crystal; symmetry; case; method; result
AsIn₆N₄P; P3m1; -; GGA-PBEsol; cell volume per atom 18.7 A^3/atom
CdK₄O₃; Cc; -; r²SCAN; "m*_h (8° off [101]) 3.8 m_0; m*_h (9° off [101̄]) 14 m_0; effective hole mass parallel to b 22 m_0"
CuF₂MgO; Pnnm; -; r²SCAN; cell volume per atom 11.4 A^3/atom
CaCd₄O₅ (001) surface; I4/m; -; r²SCAN; valence band maximum below the vacuum level 4.91 eV
CLu₄O₃; Cmmm; -; GGA-PBEsol; calculated E_g 0.00 eV
Mo₂Nb₃TaTi; R3m; 1/1 superlattice; PET-OMat-S (machine-learned potential); θ_D from elastic constants 234.9 K
Zr3Ni3Sb4; I-43d; -; perturbation theory (r²SCAN); high-frequency dielectric constant ε_∞ used in the AMSET calculation 30.3
Ba2Sr2BeO5; Immm; -; r²SCAN; E_form -2.84 eV/atom